{"formula": "NbCo6Ge4Si2", "sg": "P-6m2, no. 187", "xc": "r2SCAN", "conventional cell volume (13 atoms) [Å³]": 159.3}
{"formula": "TcFeAl2", "sg": "Fm-3m", "xc": "r2SCAN", "unit cell volume [Å³]": 213.1, "number of formula units Z": 4}
{"formula": "Zr-Re-Co compound Zr3Re5Co", "sg": "R-3, no. 148", "xc": "r2SCAN", "unit-cell volume (hexagonal axes) [Å³]": 1819, "number of atoms in the cell": 108}
{"formula": "ordered In0.5Ga0.5SiS", "sg": "P21/m, no. 11", "xc": "HSE06", "unit cell volume [Å³]": 292.7, "number of atoms in the cell": 12}
{"formula": "Li2ZnSiS2Te2", "sg": "C2, no. 5", "xc": "SG4", "unit-cell volume [Å³]": 362.8, "number of formula units Z": 2, "volume per atom [Å³]": 22.68}
{"formula": "ordered Hf0.5Ti0.5Te1.5Se0.5", "sg": "P1, no. 1", "xc": "r2SCAN+D3(BJ)", "cell volume V [Å³]": 167.4, "number of atoms in the cell": 6}
{"formula": "Ca3Fe2O5Br2", "sg": "I4mm, no. 107", "xc": "r2SCAN+rVV10", "unit cell volume (24 atoms) [Å³]": 395.0, "volume per atom [Å³]": 16.46}
{"formula": "Hf-W-Zn compound Hf3W3Zn4", "sg": "Amm2, no. 38", "xc": "PET-OMAD-S (machine-learned potential)", "unit cell volume (Z = 2) [Å³]": 323.1}